Calculated properties

MACE-MPA-0 (machine-learned potential) gives La2Ti2GeO9 [C2/m] a volume of the conventional unit cell of 740.8 Å³ and a number of formula units Z of 4.